According to r2SCAN+rVV10 with HSE06 band edges, interstitial sulfur in MgCd₄S₅ in No. 82 has an emission width at 300 K (electron capture at charge +1) of 0.39 eV.

At the r²SCAN level, YCoZn₁₁ in No. 12 shows a plasma frequency of 3.48 eV, a rms Fermi velocity of 4.30 ×10⁵ m/s, a resistivity times mean free path of 19.6 ×10⁻¹⁶ Ω m², a lowest plasma frequency of 2.26 eV, a highest plasma frequency of 4.19 eV and a resistivity times mean free path along best axis of 14.8 ×10⁻¹⁶ Ω m².

At the r²SCAN level, Ti₄CN in No. 10 shows a permittivity at 633 nm (ε1) of 4.2 and a permittivity at 633 nm (ε2) of 17.

According to r²SCAN, Ti₂Ta₃Ge₃ in No. 193 has a nearest neighbours (Ti–Ti) of 2.59 Å, a nearest neighbours (Ti–Ge) of 2.64 Å and a nearest neighbours (Ta–Ge) of 2.66 Å.

At the r²SCAN level, Fe₃CoNi in No. 63 (remark: doubtful: the cell and its end members may not have kept one structure) shows an energy of mixing from Fe3Co2 and Fe3Ni2 in the Fmmm structure of 52.48 meV/atom.

At the r2SCAN with the gap of HSE06, with independent particles level, TiSnO4 in Cmmm shows a film's extinction coefficient k at 248 nm of 0.51 and a film's refractive index n at 248 nm of 3.22.

According to HSE06, Tl₅Br₄I in No. 12 (+1.5% (001) biaxial strain) has a calculated smallest direct gap of 2.884 eV.

According to r²SCAN, SrInAsO in P63mc has a quadrupole coupling size (In) of 49.1 MHz, a highest NQR line (In) of 8.18 MHz, a field gradient Vzz (As) of -6.68 ×10²¹ V/m², a field gradient's asymmetry (As) of 0.00, a quadrupole coupling size (As) of 50.2 MHz and a highest NQR line (As) of 25.1 MHz.

According to r²SCAN, BaCu2Ga3 in P6/mmm has an electrons per atom (filled shells, Ga 4p) of 2.5 and a band centre from the Fermi level (filled shells, Ga 4p) of -3.01 eV.

At the r²SCAN level, CuZnPdO₄ in No. 74 shows an isochoric specific heat at 298 K of 0.444 J/(g K).

At the HSE06 level, CuInZrS₃ in No. 11 shows a calculated band gap of 1.19 eV.

According to vdW-DF, VSb₃S₈ in No. 166 (in the VSb₃Se₈ lattice) has a density of states within about 0.4 eV of the Fermi level of 0.376 states/eV per atom, a spin polarisation near the Fermi level of 3.20 % and a largest spin moment on one atom of 1.456 μB.

At the r2SCAN with HSE06 band edges level, nitrogen at the oxygen position in double perovskite Ba₂YSbO₆ in No. 225 (at the allowed chemical potentials that minimize its formation energy) shows a formation energy with Fermi level at valence band top (charge +1) of 1.57 eV, a formation energy with Fermi level at valence band top (charge 0) of 2.90 eV and a formation energy with Fermi level at valence band top (charge -1) of 5.13 eV.

According to r2SCAN shifted to the HSE06 gap with spin–orbit coupling, NaPaN₂ in No. 166 has a refractive index at long wavelengths of 2.39, an electronic permittivity of 5.73, a refractive index at 589 nm of 2.51, a birefringence at long wavelengths of 0.396, a birefringence at 589 nm of 0.451 and a Abbe number of 16.

According to r2SCAN+rVV10, fluorite-type cobalt disilicide in No. 225 (+3% biaxial strain parallel to (110), zero out-of-plane strain) has a density of states within about 0.2 eV of the Fermi level of 0.348 states/eV per atom, a mean Fermi velocity of 7.387 10⁵ m/s, a Drude plasma energy (mean over directions) of 6.287 eV, a resistivity times mean free path, ρλ (mean over directions) of 9.678 10⁻¹⁶ Ω m², an energy relative to the unstrained cell of 29.73 meV/atom and a mean in-plane stress, positive in tension of 11.74 GPa. In the lab, unstrained CoSi2 (Fm-3m) shows a plasma energy of 5.8 eV (optical).

At the r2SCAN with spin–orbit coupling level, holes in La₂OSeF₂ in No. 166 shows a highest power factor over relaxation time (300 K) of 4.9 ×10¹⁰ W/(m K² s), a highest power factor over relaxation time (600 K) of 13 ×10¹⁰ W/(m K² s) and a highest power factor over relaxation time (900 K) of 24 ×10¹⁰ W/(m K² s).

According to r²SCAN, MgMoCo in No. 194 has a net moment of 0.00 μB per atom.

According to r²SCAN, KYbSiS₄ in No. 4 has a rms displacement along one axis at 0 K (K) of 0.072 Å, a rms displacement along one axis at 0 K (Yb) of 0.037 Å, a rms displacement along one axis at 0 K (Si) of 0.050 Å and a rms displacement along one axis at 0 K (S) of 0.056 Å.

According to r2SCAN with spin–orbit coupling, Cd2SeS in I-42d has a undoped conductivity over relaxation time (a, 900 K) of 0.0029 ×10¹⁸ per Ω m s and a undoped conductivity over relaxation time (c, 900 K) of 0.0029 ×10¹⁸ per Ω m s.

According to r²SCAN, V₂RhPt in No. 123 has a reflectance (450 nm) of 64 %, a reflectance (550 nm) of 64 %, a reflectance (633 nm) of 66 % and a reflectance (650 nm) of 65 %.

At the PBEsol level, NaBrF₂ in No. 166 (-3.6% (0001) biaxial strain) (remark: doubtful: two programs disagree under PBEsol) shows a refractive index at 193 nm of 1.256 and an extinction coefficient at 193 nm of 2.367.

At the r2SCAN+rVV10 level, the rhombohedral KPrS₂ (0001)/rhombohedral MoS₂ (0001) interface shows a work of separation of 0.25 J/m², a shortest distance across of 3.28 Å and an interface dipole of -2.08 eV.

At the BLYP level, BaLa₂Ga₃ in No. 123 shows an energy of formation of -0.48 eV per atom.

According to r2SCAN+U+rVV10, NiFe₂Br₈ in No. 12 has a distance to the next valence band of its spin of 0.00 eV.

According to r2SCAN+D3(BJ), monoclinic As2Se3 in P21/c (+0.75% biaxial strain in the (010) plane) has a longest distance from Se to its first shell of neighbours of 2.450 Å and a strain normal to the (010) plane of -0.338 %.

At the r2SCAN+rVV10 level, Rb₃Ag₂NpBr₉ in No. 164 shows a distance to the next valence band of its spin of 0.00 eV.

According to r²SCAN, Mg2Pd2Au in Cmc21 has an interband ε2 (3 eV) of 8.7 and an interband ε2 (5 eV) of 4.0.

According to r²SCAN, MnCo₄Zn₂ in No. 65 has a mean Bader charge (Mn) of 0.45 e, a mean Bader charge (Co) of -0.14 e and a mean Bader charge (Zn) of 0.06 e.

At the r2SCAN with spin–orbit coupling level, holes in 2H-molybdenum disulfide (remark: The undoped crystal's own electrons and holes change the coefficient by 10 μV/K or more up to 10¹⁸ per cm³ at 900 K, and the second set's often at heavier doping and lower temperature too. Those values hang on the gap, and on giving electrons and holes the same relaxation time. r2SCAN usually makes a gap too narrow. HSE06 gives these bands a gap of 1.42 eV) shows a Seebeck coefficient at 900 K (doping 1e+18 per cm³) of 478 μV/K, a Seebeck coefficient at 900 K (doping 1e+19 per cm³) of 404 μV/K, a Seebeck coefficient at 900 K (doping 1e+20 per cm³) of 216 μV/K and a Seebeck coefficient at 900 K (doping 1e+21 per cm³) of 75 μV/K.

At the r²SCAN level, LaNiRhSbP in No. 129 shows a net moment of 0.00 μB per atom.

At the r2SCAN+U level, double perovskite Ca2FeOsO6 in P21/c shows an other spins edge below the valence band top of 1.26 eV and an other spins edge above the conduction band bottom of 0.33 eV.

At the r²SCAN level, praseodymium aluminate (PrAlO₃) in No. 167 (remark: of the electrons alone, at long wavelengths) shows a birefringence of 0.0209.